Calculated properties

Q: What does PET-MAD-S 1.6 (machine-learned potential) give for WMo4Si3 in I4/mcm?
A: The volume of the conventional unit cell is 457.9 Å³ and the number of formula units Z is 4.

Task: estimate the r2SCAN+D3(BJ)-ATM result for YCdRbBr<sub>6</sub> in P312.
Answer: volume of the conventional unit cell 331.6 Å³ and number of formula units Z 1